{"formula": "La2CN3Cl", "sg": "No. 65", "xc": "r2SCAN+rVV10", "volume of the unit cell (Z = 4) [Å³]": 504.0, "volume per atom [Å³]": 18.00}
{"formula": "InRu2Ta", "sg": "No. 225", "xc": "PET-OMAD-S (machine-learned potential)", "volume of the unit cell [Å³]": 249.6, "number of atoms in the cell": 16}
{"formula": "CdPbS2", "sg": "P-4m2", "xc": "DFT-r2SCAN", "volume of the unit cell (Z = 1) [Å³]": 120.5}
{"formula": "Cd5Si5Sb2As8", "sg": "No. 82", "xc": "DFT-r2SCAN", "volume of the unit cell (80 atoms) [Å³]": 2010}